Simulation summary

DFT (PBEsol) gives Co4 Mn2 Ni8 Pd1 Pt1 (space group I-42m) a volume of the conventional unit cell of 358.2 Å³ and a number of atoms in the cell of 32.